First-principles data

At the PET-MAD-S 1.6+D3(BJ) (machine-learned potential) level, Ca$_4$SbTe$_2$Br (Cccm, No. 66) shows a cell volume (32 atoms) of 995.2 Å³. According to r2SCAN, Ca$_3$AsCl$_3$ (I4$_1$32, No. 214) has a cell volume of 1548 Å³ and a number of atoms in the cell of 56.